AlPd3La2Si4 (space group P-4m2) by r2SCAN meta-GGA → reflectance at 450 nm 46 %, reflectance at 550 nm 48 %, reflectance at 633 nm 47 %, reflectance at 650 nm 47 %
InY4Se3 (space group Cmmm) by r2SCAN+rVV10 → reflectance at 450 nm 37 %, reflectance at 550 nm 39 %, reflectance at 633 nm 42 %, reflectance at 650 nm 42 %
Ga9ZnSc2 (space group P4/mmm) by r2SCAN meta-GGA → reflectance at 450 nm 78 %, reflectance at 550 nm 78 %, reflectance at 633 nm 78 %, reflectance at 650 nm 79 %
Sn4ZnRu (space group I4/mcm) by r2SCAN meta-GGA → reflectance at 450 nm 59 %, reflectance at 550 nm 60 %, reflectance at 633 nm 59 %, reflectance at 650 nm 58 %
AgCuMgY (space group F-43m) by r2SCAN meta-GGA → reflectance at 450 nm 32 %, reflectance at 550 nm 52 %, reflectance at 633 nm 71 %, reflectance at 650 nm 73 %
PdRuScY (space group F-43m) by r2SCAN meta-GGA → reflectance at 450 nm 42 %, reflectance at 550 nm 44 %, reflectance at 633 nm 59 %, reflectance at 650 nm 61 %
Y2AgGa3 (space group P3m1) by r2SCAN meta-GGA → reflectance at 450 nm 52 %, reflectance at 550 nm 59 %, reflectance at 633 nm 60 %, reflectance at 650 nm 59 %
GaY5Se4 (space group I4/m) by r2SCAN meta-GGA → reflectance at 450 nm 31 %, reflectance at 550 nm 32 %, reflectance at 633 nm 36 %, reflectance at 650 nm 38 %
Sn4Cu4Tm3 (space group Immm) by r2SCAN meta-GGA → reflectance at 450 nm 50 %, reflectance at 550 nm 47 %, reflectance at 633 nm 48 %, reflectance at 650 nm 50 %
Y2AlGe2 (space group P4/mbm) by r2SCAN meta-GGA → reflectance at 450 nm 55 %, reflectance at 550 nm 55 %, reflectance at 633 nm 54 %, reflectance at 650 nm 54 %
Al4ScY5 (space group P4/mmm) by r2SCAN meta-GGA → reflectance at 450 nm 57 %, reflectance at 550 nm 57 %, reflectance at 633 nm 59 %, reflectance at 650 nm 60 %
Ca2Au4Al3Ge (space group P-4m2) by r2SCAN meta-GGA → reflectance at 450 nm 60 %, reflectance at 550 nm 71 %, reflectance at 633 nm 75 %, reflectance at 650 nm 75 %
Al5Cu3Ca (space group Cmcm) by r2SCAN meta-GGA → reflectance at 450 nm 64 %, reflectance at 550 nm 61 %, reflectance at 633 nm 60 %, reflectance at 650 nm 61 %
Ti3InSe6 (space group P-3m1) by r2SCAN+rVV10 → reflectance at 450 nm 32 %, reflectance at 550 nm 36 %, reflectance at 633 nm 44 %, reflectance at 650 nm 43 %
Sn2Nb (space group Fddd) by r2SCAN meta-GGA → reflectance at 450 nm 49 %, reflectance at 550 nm 50 %, reflectance at 633 nm 50 %, reflectance at 650 nm 50 %
Cu6ScSi2 (space group P4/mmm) by r2SCAN meta-GGA → reflectance at 450 nm 50 %, reflectance at 550 nm 46 %, reflectance at 633 nm 61 %, reflectance at 650 nm 62 %